Within r2SCAN+DMFT at 600 K with a fixed double counting, BaFe₂Ge₂ (space group No. 139) (double counting: fixed, bands: r2scan, kelvin: 600, wavelength: 5000) is found to have a paramagnet's gap in DMFT's optics of 0.0 eV, a reflectance at 5000 nm by DMFT of 76 %, an absorption coefficient at 5000 nm by DMFT of 17.4 per μm, a weight of the conductivity under 0.5 eV by DMFT, as a share of the bands' of 79 %, a solar absorptance of a flat surface by DMFT of 53 % and a daylight transmittance of a metal's 10 nm film by DMFT of 31 %.